W3Mo2 [R-3m, rhombohedral] / SevenNet-l3i5 (machine-learned potential) / cell volume V (hexagonal axes): 241.7 Å³ / number of formula units Z: 3